{"compound": "monoclinic At5 B4 Ce4", "space_group": "C2/m, No. 12", "method": "r2SCAN+rVV10", "net magnetic moment per formula unit [μB]": 0.00}
{"compound": "orthorhombic B12 C2 Tm1", "space_group": "Imma, No. 74", "method": "r2SCAN", "remark": "4f moments left out", "net magnetic moment per formula unit [μB]": 0.00}
{"compound": "perovskite YGaO₃", "space_group": "Pnma, No. 62", "method": "r2SCAN", "net magnetic moment per formula unit [μB]": 0.00}
{"compound": "orthorhombic Hf2 N2 Po1", "space_group": "Immm, No. 71", "method": "r2SCAN", "net magnetic moment per formula unit [μB]": 0.00}
{"compound": "triclinic C₁₄H₂₀CoCuN₄O₁₂", "space_group": "P-1, No. 2", "method": "r2SCAN+rVV10", "net magnetic moment per formula unit [μB]": 2.00}
{"compound": "Ba6MgAl2", "space_group": "Immm", "method": "r2SCAN", "net magnetic moment per formula unit [μB]": 1.41}
{"compound": "rhombohedral Hf1 Se6 V1 Zr1", "space_group": "R3, No. 146", "method": "HSE06+D3(BJ)", "remark": "another spin order may be lower", "net magnetic moment per formula unit [μB]": 1.51}
{"compound": "tetragonal As2 Ba1 Fe1 Mn1", "space_group": "I-4m2, No. 119", "method": "r2SCAN+rVV10", "net magnetic moment per formula unit [μB]": 7.25}
{"compound": "orthorhombic H4 Ni3 Zr1", "space_group": "Pmn2₁, No. 31", "method": "r2SCAN", "net magnetic moment per formula unit [μB]": 0.00}
{"compound": "monoclinic Co2 Y4 Zn3", "space_group": "P2/m, No. 10", "method": "r2SCAN", "net magnetic moment per formula unit [μB]": 1.35}
{"compound": "La2RuAlO6", "space_group": "P4/mmm", "method": "HSE06", "remark": "another spin order may be lower", "net magnetic moment per formula unit [μB]": 1.0}
{"compound": "VMoCl6", "space_group": "P-31m", "method": "HSE06", "remark": "another spin order may be lower", "net magnetic moment per formula unit [μB]": 5.00}
{"compound": "hexagonal O6 S1 Zn7", "space_group": "P6₃, No. 173", "method": "r2SCAN", "net magnetic moment per formula unit [μB]": 0.00}
{"compound": "monoclinic Cl6 Cr1 K2 Tl1", "space_group": "P2₁/c, No. 14", "method": "r2SCAN+U+rVV10", "net magnetic moment per formula unit [μB]": 0.00}
{"compound": "cubic NaTaO₃", "space_group": "Pm-3m, No. 221", "method": "PBE", "net magnetic moment per formula unit [μB]": 0.00}
{"compound": "orthorhombic In12 O28 Re1 V3", "space_group": "Imm2, No. 44", "method": "r2SCAN", "net magnetic moment per formula unit [μB]": 0.00}
{"compound": "hexagonal Al1 La1 Sr1", "space_group": "P6₃/mmc, No. 194", "method": "r2SCAN", "net magnetic moment per formula unit [μB]": 0.00}
{"compound": "half-Heusler VCoSb", "method": "r2SCAN", "net magnetic moment per formula unit [μB]": 1.00}
{"compound": "CsNa2CrH6", "space_group": "Pnnm", "method": "r2SCAN", "net magnetic moment per formula unit [μB]": 0.00}
{"compound": "tetragonal Fe1 I4 Na1", "space_group": "I-4, No. 82", "method": "r2SCAN+U+rVV10", "net magnetic moment per formula unit [μB]": 0.00}
{"compound": "monoclinic Bi2 O7 Ti2", "space_group": "P2₁, No. 4", "method": "r2SCANh", "net magnetic moment per formula unit [μB]": 0.00}
{"compound": "tetragonal Cu1 La1 Sn2", "space_group": "P4/nmm, No. 129", "method": "r2SCAN", "net magnetic moment per formula unit [μB]": 0.00}
{"compound": "cubic Cu3 Ni4 O12 Y1", "space_group": "Im-3, No. 204", "method": "r2SCAN", "net magnetic moment per formula unit [μB]": 4.0}
{"compound": "tetragonal Ir2 Ni1 Zr1", "space_group": "P4/mmm, No. 123", "method": "r2SCAN", "net magnetic moment per formula unit [μB]": 0.00}